{"formula": "orthorhombic CaBa2F6", "sg": "Immm", "case": "Y substitutional on Ba, optimal growth conditions for forming the defect", "xc": "r²SCAN with HSE06 band edges", "formation energy with the Fermi level at midgap [eV]": -2.80}
{"formula": "Cd3HgS3Se", "sg": "P3m1", "xc": "Stillinger-Weber (force field)", "average volume per atom [Å3/atom]": 26}
{"formula": "orthorhombic Ga3Cu2Hf", "sg": "Cmmm", "xc": "r2SCAN", "wavelength of the reflectance dip [nm]": 390, "reflectance at the dip [%]": 51}
{"formula": "CoIr3", "sg": "P63/mmc", "xc": "r2SCAN", "total magnetic moment per atom [μB/atom]": 0.9}
{"formula": "orthorhombic tricopper silicide", "sg": "Cmmm", "xc": "r2SCAN", "room-temperature resistivity [micro-ohm cm]": 7, "experiment": "Cu3Si (phase not stated): resistivity 53 μΩ cm (film, 293 K)"}
{"formula": "NaMgBiI6", "sg": "P312", "xc": "AM05", "remark": "doubtful", "electron effective mass [m0]": 0.85}
{"formula": "tetragonal Pd4Nb5P4", "sg": "I4/m", "xc": "r2SCAN", "plasma frequency ωp [eV]": 2.59, "vF,rms [×10⁵ m/s]": 3.07, "bulk resistivity × electron mean free path [×10⁻¹⁶ Ω m²]": 23.9, "min. plasma freq. [eV]": 2.55, "ωp,max [eV]": 2.67, "resistivity–mean free path product along the best axis [×10⁻¹⁶ Ω m²]": 22.9}
{"formula": "hexagonal SnRh2Ba", "sg": "P6_3/mmc", "case": "biaxially strained by -2% in the (10-10) plane", "xc": "PET-MAD-S 1.6 (machine-learned potential)", "strain energy per atom [meV/atom]": 5.209, "mean in-plane stress σ∥ (positive = tensile) [GPa]": -1.762}
{"formula": "tetragonal PtCr", "sg": "P4/mmm", "xc": "LDA", "remark": "not the ground state; doubtful", "average volume per atom [Å3/atom]": 13}
{"formula": "trigonal thallium hexafluorogermanate", "sg": "P-3m1", "xc": "r2SCAN", "Tl 6s orbital occupancy per atom": 1.9, "DOS-weighted average of E − E_VBM over occupied Tl 6s states [eV]": -1.23, "Tl 6p orbital occupancy per atom": 0.4, "DOS-weighted average of E − E_VBM over occupied Tl 6p states [eV]": -2.94, "Ge 4s orbital occupancy per atom": 0.5, "DOS-weighted average of E − E_VBM over occupied Ge 4s states [eV]": -7.35}
{"formula": "tetragonal Be9Co2Si", "sg": "P-4m2", "xc": "r2SCAN", "formation enthalpy [eV/atom]": -0.2}
{"formula": "CrB-type TaB(001) deposited on hexagonal MoSe2(0001)", "xc": "r²SCAN+rVV10", "minimum atom–atom distance between film and substrate [Å]": 2.63, "interface dipole [eV]": -0.73}
{"formula": "tetragonal MoScBa2O6", "sg": "I4/mmm", "xc": "r²SCAN+U", "electron effective mass in the ab plane [m0]": 1.7, "electron mass parallel to the c-axis [m0]": 0.90}
{"formula": "monoclinic CdSb2F8", "sg": "C2/m", "xc": "r²SCAN+rVV10", "energy above the convex hull [meV/atom]": 24, "cohesive energy [eV/atom]": 3.77, "density ρ [g/cm^3]": 5.04, "heat of formation with spin-orbit effects included [eV/atom]": -2.481}
{"formula": "tetragonal Zn3Rh", "sg": "I4/mmm", "xc": "r2SCAN", "rhodium 4d density of states at the Fermi energy per eV per rhodium atom": 0.50, "zinc 3d density of states at the Fermi energy per eV per zinc atom": 0.009}
{"formula": "tetragonal Pt3MnSr2Si4", "sg": "P-4m2", "xc": "r2SCAN", "G-modulus [GPa]": 51.0, "Young's modulus E [GPa]": 133, "transverse contraction ratio": 0.30, "density ρ [g/cm^3]": 8.35, "modulus of hydrostatic compression [GPa]": 111, "universal anisotropy index (5G_V/GR + KV/KR − 6)": 0.49}
{"formula": "La2RhPdAs2O2", "sg": "P-4m2", "xc": "r2SCAN", "shortest La–O bond length [Å]": 2.40, "shortest Pd–As bond length [Å]": 2.46, "shortest Rh–As bond length [Å]": 2.46}
{"formula": "monoclinic Zn2MgO3", "sg": "Cc", "case": "at a temperature of 600 K", "xc": "r2SCAN", "50% quantile of the κL-weighted phonon frequency distribution [cm^-1]": 69, "90% quantile of the κL-weighted phonon frequency distribution [cm^-1]": 129}
{"formula": "Y3TiGa12", "sg": "P4/mmm", "xc": "r2SCAN", "G-modulus [GPa]": 38.6, "Young's modulus E [GPa]": 99.4, "transverse contraction ratio": 0.29, "density ρ [g/cm^3]": 6.57, "modulus of hydrostatic compression [GPa]": 78.2, "universal anisotropy index (5G_V/GR + KV/KR − 6)": 0.03}
{"formula": "GaCl", "sg": "Cmcm", "case": "+1.6% uniaxial strain along [001], other dimensions held", "xc": "PET-OMat-S+D3(BJ) (machine-learned potential)", "remark": "doubtful: it relaxed to a cell whose proportions differ from the given one's by over 8%", "lowest ω_opt(Γ) (< 0 if imaginary) [cm^-1]": 64.61}
{"formula": "monoclinic Cu2B2SeS3", "sg": "C2", "case": "(11-1) slab, S termination above Cu and, on the other side, Se termination above CuB", "xc": "r2SCAN", "mean specific surface energy [J m-2]": 0.35, "lowest empty surface level below the bottom of the conduction band [eV]": 0.47, "average of the principal surface stresses (mean of both faces, tension positive) [N/m]": 1.5}
{"formula": "tetragonal CaSrSe2", "sg": "P4/nmm", "case": "N substitutional on Se, Wyckoff position 2c at (0.25, 0.25, 0.87), growth conditions giving the defect its lowest formation energy", "xc": "r²SCAN+rVV10 with HSE06 band edges", "remark": "further charges may be stable", "defect formation energy of the +2 charge state for EF at the valence band edge [eV]": 1.54, "defect formation energy of the +1 charge state for EF at the valence band edge [eV]": 1.87, "defect formation energy of the 0 charge state for EF at the valence band edge [eV]": 2.07, "defect formation energy of the -1 charge state for EF at the valence band edge [eV]": 3.33}
{"formula": "glassy In–Sn–Ga–O (29.1 at.% In, 5.8 at.% Sn, 3.9 at.% Ga and 61.2 at.% O)", "xc": "r²SCAN+rVV10", "remark": "a learned potential made the glass; this method failed its lab check; its conductivities tend to be low", "Allen–Feldman thermal conductivity κAF at room temperature [W m-1 K-1]": 0.810, "thermal diffusivity coefficient at room temperature [mm²/s]": 0.323}
{"formula": "rhombohedral Zn3MgCa4", "sg": "R-3m", "xc": "r2SCAN", "average volume per atom [Å3/atom]": 26}